Simulation summary

- HfSe4Zr (space group P21/m): PBE+D3(BJ) unit cell volume 291.6 Å³, number of formula units Z 2
- Cl24Li6Pb8Tl (space group C2): HSEsol unit cell volume 4262 Å³, number of atoms in the cell 156, volume per atom 27.32 Å³